CoFeP in Pnma, No. 62 was studied in r2SCAN meta-GGA, where its site magnetic moment (max.) equals 2.15 μB, its μ_0M equals 0.776 T, its magnitude of the spin polarization at the Fermi level equals 42 % and its E(lowest non-FM order) − E(FM) equals 33 meV per magnetic atom.